## Nb5Si4 in P41212
r²SCAN results
bulk modulus B: 195 GPa

## La6GeAs2Se3 in C2/m
r2SCAN+rVV10 results
bulk modulus B: 71 GPa

## FeU2Se5 in C2/c
r²SCAN results
bulk modulus B: 72 GPa

## Ag2In2GeO6 in C2/m
r²SCAN results
bulk modulus B: 91 GPa

## Ti2SSe2Te in P3m1
rVV10 results
bulk modulus B: 37 GPa

## SrMo5O8 in P21/c
r²SCAN results
bulk modulus B: 185 GPa

## In2Ti2O7 in C2/m
SevenNet-l3i5 (machine-learned potential) results
bulk modulus B: 121 GPa

## CoPt2Cu in P4/mmm
r²SCAN results
bulk modulus B: 213 GPa